Calculated properties

formula; space group; case; functional; remark; result
tetragonal Sc5Mg2Rh2Pt; P4/mbm; -; r2SCAN; -; "nearest neighbours (Sc–Rh) 2.62 Å; nearest neighbours (Sc–Pt) 2.84 Å; nearest neighbours (Mg–Rh) 2.97 Å"
hexagonal Sc4ZnGeC2; P-6m2; -; r2SCAN; -; "nearest neighbours (Sc–C) 2.27 Å; nearest neighbours (Sc–Ge) 2.92 Å; nearest neighbours (Sc–Zn) 3.03 Å"
Na7Ca2Pd; P4/nmm; -; r2SCAN; -; "shear modulus 6 GPa; Young's modulus 15 GPa"
cubic ZrVMn4; F-43m; neutral antisite vanadium on the zirconium sublattice, relative to the pure elements, supercell of 24 atoms; PBEsol; -; formation energy 0.2 eV
CsNaZnH4; P21/m; -; HSE06; -; "calculated least direct gap 5.12 eV; calculated band gap with spin-orbit coupling 5.02 eV"
orthorhombic CsMnAmSe3; Cmcm; -; r²SCAN+rVV10; -; "field gradient Vzz (Cs) 4.30 ×10²¹ V/m²; field gradient's asymmetry (Cs) 0.53; quadrupole coupling size (Cs) 0.357 MHz; highest NQR line (Cs) 0.074 MHz; field gradient Vzz (Mn) -3.32 ×10²¹ V/m²; field gradient's asymmetry (Mn) 0.66"
orthorhombic Pd5AgAu2; Pbam; -; r2SCAN; -; "nearest neighbours (Pd–Au) 2.79 Å; nearest neighbours (Pd–Pd) 2.80 Å; nearest neighbours (Ag–Au) 2.81 Å"
monoclinic Ag2AsPO6; C2/m; -; MS0; doubtful: it includes the strain energy of another functional's geometry; formation energy -1.3 eV/atom
tetragonal Sr2MgAu4Ga3; P-4m2; -; r2SCAN; -; "absorption of a small sphere in water (400 to 700 nm) 25 μm²/μm³; absorption of a small sphere in water (700 to 1350 nm) 5.0 μm²/μm³"
orthorhombic Ga2AlP2As; Pmm2; neutral oxygen interstitial defect, 24 atoms/cell; PBEsol; -; largest shift of a host atom 0.417 Å
Sr2MgBiP; Cmc21; -; HSE06; -; calculated band gap 1.3 eV
TiCu3; Pmmn; (010) surface, ending in TiCu over 2 Cu; r2SCAN; -; work function 3.4 eV
monoclinic boron disulfide (BS2); P21/c; fluorine dopant on a sulfur site, Wyck. 4e, frac. coords [0.39, 0.74, 0.78]; HSE06; -; "transition level above valence band (0/-1) 1.81 eV; transition level below conduction band (0/-1) 1.46 eV"
Zr2Sn2S5Se3; P3m1; at 4 GPa; PET-MAD-S 1.6+D3(BJ) (machine-learned potential); -; volume 22 Å³/atom
monoclinic TiNbWAl9; Cm; neutral aluminum vacancy (next to 8 Al, 3 Ti and 1 W), 36 atoms/cell; LDA; -; density of states within about 0.4 eV of the Fermi level 0.337 states/eV per atom
rhombohedral CdZn4Se5; R3m; cadmium vacancy; r²SCAN with HSE06 band edges; further charges may be stable; "transition level above valence band (-1/-2) 1.11 eV; transition level below conduction band (-1/-2) 0.79 eV"